DFT results

r2SCAN gives Be4MgS5 (I-4) a cell volume (Z = 2) of 317.4 Å³.

PET-OMAD-S (machine-learned potential) gives AsGa2In2N3 (Pm) a cell volume (8 atoms) of 126.9 Å³.

PBEsol gives FePdSn3Pb (C2) a cell volume (Z = 2) of 241.2 Å³.

PBE gives K3SbS4 (potassium thioantimonate) (Cmc2_1) a cell volume (Z = 4) of 984.3 Å³ and a volume per atom of 30.76 Å³.